First-principles data

tetragonal TiNiCu in I4mm was studied in r2SCAN meta-GGA, where its shear modulus equals 67.0 GPa, its Young's modulus equals 178 GPa, its Poisson ratio equals 0.33, its density equals 7.46 g/cm³, its hydrostatic bulk modulus equals 175 GPa and its universal anisotropy index equals 2.5.
matlockite-type PbBrF was studied in HSE06, corrected for spin-orbit coupling, where its formation energy equals -1.60 eV per atom.
AgSi2P3 in Imm2 was studied in vdW-DF-cx, where its formation energy equals -0.08 eV per atom.
Within r2SCAN+rVV10, Bi2Te3(0001) [R-3m] on top of BaO(100) [Fm-3m] is found to have a work of separation of 0.372 J/m², a shortest distance across of 3.35 Å and an interface dipole of 1.36 eV.
Within r2SCAN meta-GGA, orthorhombic Ti3Ru in Immm is found to have a formation energy of -0.43 eV per atom.
cubic ordered Ba0.5Sr0.5B6 in Fm-3m was studied in r2SCAN meta-GGA, where its states at the Fermi level per eV per atom of its element (Ba 5d) equals 0.014, its states at the Fermi level per eV per atom of its element (Sr 4d) equals 0.012 and its states at the Fermi level per eV per atom of its element (B 2p) equals 0.008.
Within r2SCAN meta-GGA, GdSb2O4Cl in P4/mmm is found to have a distance to the next valence band of its spin of 0.00 eV.
TlLaI in P-3m1 was studied in r2SCAN shifted to the HSE06 gap + spin-orbit coupling, where its refractive index at 589 nm (across c) equals 3.68 and its refractive index at 589 nm (along c) equals 3.35.
tetragonal CaAlGa3 in I-4m2 was studied in r2SCAN+SOC, where its volume equals 19.8 Å³ per atom.
Within r2SCAN with HSE06 band edges, a chromium-for-magnesium substitution (Cr_Mg) in orthorhombic ordered Mg0.25Zn0.75O in Pmn21 (remark: further charges may be stable) is found to have a zero phonon line (hole capture at charge +1) of 1.98 eV.
monoclinic Pd2AuF6 in C2/m was studied in r2SCAN+rVV10, where its volume equals 15.3 Å³ per atom.
orthorhombic Rb2CaBrClI2 in Immm was studied in SevenNet-0 (machine-learned potential) (remark: doubtful: the cell and its end members may not have kept one structure), where its energy of mixing from Rb2CaCl2I2 and Rb2CaBr2I2 in the I4/mmm structure equals 0.592 meV/atom.
Ni2TaBO6 in Pnma was studied in r2SCAN+U, where its formation energy equals -2.31 eV per atom.
Rb2AgPbBr5 in Cmc21 was studied in r2SCAN+rVV10, where its nearest neighbours (Ag–Br) equals 2.61 Å, its nearest neighbours (Pb–Br) equals 3.01 Å and its nearest neighbours (Rb–Br) equals 3.33 Å.
Within r2SCAN+rVV10, monoclinic Ga3BiSeTe5 in Cm (on the lattice of BiSb3SeTe5) is found to have a lowest optical phonon at the zone centre (negative if imaginary) of 28.53 cm⁻¹.
Within SOGGA, monoclinic Cs2NiRhS4 in P2/m (1 + 1 superlattice) is found to have a density of states within about 0.4 eV of the Fermi level of 0.362 states/eV per atom, a spin polarisation near the Fermi level of 40.03 % and a largest spin moment on one atom of 0.638 μB.
orthorhombic SrAu2GaSn in Imm2 was studied in GGA-PBEsol, where its lowest optical phonon at the zone centre (negative if imaginary) equals 43.77 cm⁻¹.
hexagonal Ti4AuSnC2 in P-6m2 was studied in r2SCAN+SOC, where its volume equals 14.3 Å³ per atom.
Within r2SCAN meta-GGA, monoclinic RbKCaSnO4 in P2/m is found to have a mean electronic relative permittivity of 3.410 and a long-wavelength refractive index (mean over directions) of 1.847.
tetragonal Ra3Np2N6 in I4/mmm was studied in r2SCAN meta-GGA, where its states at the Fermi level equals 0.56 per eV per atom.
Within HSE06 hybrid DFT, neutral interstitial nitrogen (N_i) in tetragonal Y3TiGa12 in P4/mmm (32-atom cell) is found to have a density of states within about 0.4 eV of the Fermi level of 0.346 states/eV per atom.
monoclinic PdRuO2 in P21/m was studied in r2SCAN meta-GGA, where its shear modulus equals 54 GPa and its Young's modulus equals 148 GPa.
Within HSE06 hybrid DFT, a vacancy of Zn next to a vacancy of Zn in wurtzite ZnO in P63mc (remark: the host may rearrange around v_Zn–v_Zn(-1)) is found to have a metastable transition level above valence band (-1/-2) of 1.73 eV and a metastable transition level below conduction band (-1/-2) of 0.80 eV.
orthorhombic CaGa2Al4 in Cmmm was studied in r2SCAN meta-GGA, where its nearest neighbours (Ga–Ga) equals 2.50 Å, its nearest neighbours (Ga–Al) equals 2.61 Å and its nearest neighbours (Ca–Ga) equals 3.19 Å.
Within r2SCAN meta-GGA, the (001) surface of RbGd2CuS4 in Cmcm (ending in half a plane of RbCuS over S) is found to have a surface energy of 0.55 J/m².
A silicon-for-bismuth substitution (Si_Bi) in rhombohedral In3Bi3Se8 in R-3m (1 in 6) was studied in MACE-MPA-0 (machine-learned potential), where its substitution energy equals 0.97 eV.
tetragonal Li3NbO4 in I-42m was studied in PET-OMat-S (machine-learned potential), where its bulk modulus equals 59 GPa.
Within HSE06 hybrid DFT, the (010) face of orthorhombic CoCrF5 in Immm (F termination above CoCrF3, from the bulk band edges) is found to have a surface ionization energy of 8.09 eV.
The (110) face of monoclinic Mg2GaSbN4 in Pc was studied in r2SCAN+rVV10 (remark: may be polar), where its surface energy equals 1.73 J/m².
Within r2SCAN+rVV10, monoclinic ordered K0.5Na1.5AuBi in Pm is found to have a field gradient Vzz (K) of -1.23 ×10²¹ V/m², a field gradient's asymmetry (K) of 0.05, a quadrupole coupling size (K) of 1.79 MHz and a highest NQR line (K) of 0.897 MHz.
orthorhombic Rb2CuTaS4 in Fddd (at 300 K) was studied in r2SCAN+rVV10, where its frequency below which heat is carried (50%) equals 35 cm-1 and its frequency below which heat is carried (90%) equals 99 cm-1.
rhombohedral CdScSbTe in R3m was studied in PET-OMat-S (machine-learned potential), where its lowest optical phonon at the zone centre (negative if imaginary) equals 20.63 cm⁻¹.